Calculated properties

sulvanite-type Cu3Te4V; HSE06; calculated bandgap energy 1.10 eV
Fe2Co [Cmmm]; r²SCAN; calculated bandgap energy 0.00 eV
Al3GaO8Si [Cm]; HSE06; calculated bandgap energy 6.05 eV
calcite CCaO3 [R-3c], +0.75% biaxial strain in the (10-10) plane; MGGAC; calculated bandgap energy 6.17 eV
AsCdGaSe [R3m], on the lattice of CdGaSbSe; PBEsol; calculated bandgap energy 0.00 eV
O2Sn [I4/m], on the lattice of PbO2; MVS; calculated bandgap energy 1.48 eV [observed: unstrained O2Sn (P42/mnm): band gap 3.6 eV (bulk)]
Ga4HCl6 [Pmn21]; r2SCAN+rVV10; calculated bandgap energy 3.59 eV
C18H10Cl2 [P-1], at 3 GPa; HSE06+D3; calculated bandgap energy 1.57 eV